First-principles data

Within Boltzmann equation in r²SCAN, with Ca's mass set to 300, calcium hafnium oxide (CaHfO3) (space group R-3, No. 148) (temperature: 300, mass of: Ca, mass: 300.0) is found to have a share of κ_lat due to interband phonon tunnelling at 300 K (r2SCAN, Boltzmann equation, mass substitution on one element) of 3.10 %, a four-phonon scattering fraction for heat-carrying modes at 300 K from the Boltzmann transport equation with r2SCAN and an altered atomic mass for one element of 4.9 %, a phonon mean free path at 50% cumulative lattice thermal conductivity at 300 K (BTE, r2SCAN, one element's mass changed) of 105.3 nm, a BTE-calculated LTC along the a axis at 300 K using r2SCAN with one element assigned a different mass of 6.91 W/mK, a b-axis lattice thermal conductivity at 300 K (BTE, r2SCAN) with the atomic mass of one element changed of 6.91 W/mK and a lattice thermal conductivity along the c axis at 300 K (BTE, r2SCAN, one element's mass modified) of 6.35 W/mK.
ordered Hf0.5Zr0.5Se0.5S2.5 (space group Pm, No. 6) (temperature: 300, mass of: Zr, mass: 178.5) was studied in Boltzmann equation in r²SCAN+D4, with Zr's mass set to 178.5, where its share of κ_lat due to interband phonon tunnelling at 300 K (r2SCAN, Boltzmann equation, mass substitution on one element) equals 1.03 %, its four-phonon scattering fraction for heat-carrying modes at 300 K from the Boltzmann transport equation with r2SCAN and an altered atomic mass for one element equals 7.0 %, its phonon mean free path at 50% cumulative lattice thermal conductivity at 300 K (BTE, r2SCAN, one element's mass changed) equals 79.4 nm, its BTE-calculated LTC along the a axis at 300 K using r2SCAN with one element assigned a different mass equals 8.69 W/mK, its b-axis lattice thermal conductivity at 300 K (BTE, r2SCAN) with the atomic mass of one element changed equals 18.37 W/mK and its lattice thermal conductivity along the c axis at 300 K (BTE, r2SCAN, one element's mass modified) equals 1.27 W/mK.